B2 ZrZn, (110) facet / r2SCAN meta-GGA (remark: on (110), with the saddle 0.38 eV below the gas) / DFT-r2SCAN reaction barrier for NH$_3$ dissociation starting from the free molecule and clean surface 0.00 eV
ScBi in P6$_3$/mmc, (10$\bar{1}$0) facet / r2SCAN meta-GGA (remark: on (10−10), with the saddle 0.15 eV below the gas) / DFT-r2SCAN reaction barrier for NH$_3$ dissociation starting from the free molecule and clean surface 0.00 eV